First-principles data

At the PBE+U level, CrO<sub>7</sub>Rb<sub>3</sub>Si<sub>2</sub> (space group No. 15) shows a volume of the unit cell (52 atoms) of 948.0 Å³ and a volume per atom of 18.23 Å³.

At the r2SCAN+rVV10 level, CsS<sub>12</sub>Se<sub>6</sub>TaW<sub>8</sub> (space group No. 194) shows a volume of the unit cell (56 atoms) of 1444 Å³.

At the BLYP+U level, NaHgF3 (space group R3c) shows a volume of the unit cell (hexagonal axes) of 486.6 Å³ and a number of atoms in the cell of 30.

At the revTPSS level, cubic Co<sub>3</sub>O<sub>4</sub> shows a volume of the unit cell (56 atoms) of 523.6 Å³ and a volume per atom of 9.350 Å³.

According to r²SCAN, AuBiNa<sub>2</sub> (space group No. 194) has a volume of the unit cell of 212.5 Å³, a number of formula units Z of 2 and a volume per atom of 26.56 Å³.

According to GGA-PBEsol, ZnSnGePAs (space group P1) has a volume of the unit cell (Z = 1) of 107.3 Å³.

According to LDA, GeIn (space group No. 119) has a volume of the unit cell of 86.47 Å³ and a number of atoms in the cell of 4.

At the r²SCAN level, Nb<sub>3</sub>Si<sub>4</sub>Ti<sub>2</sub> (space group No. 14) shows a volume of the unit cell of 283.1 Å³ and a number of formula units Z of 2.

At the HSE level, Pd<sub>8</sub>Rh (space group No. 139) shows a volume of the unit cell of 265.4 Å³ and a number of formula units Z of 2.

According to PET-MAD-S 1.6 (machine-learned potential), GeSn<sub>2</sub>Te<sub>3</sub> (space group No. 164) has a volume of the unit cell of 183.1 Å³, a number of atoms in the cell of 6 and a volume per atom of 30.52 Å³.

According to LDA, NTi<sub>2</sub> (space group No. 162) has a volume of the unit cell of 104.6 Å³ and a number of formula units Z of 3.

According to PET-OMAD-S (machine-learned potential), ZrSi2C2Sn (space group P3m1) has a volume of the unit cell (Z = 1) of 92.78 Å³.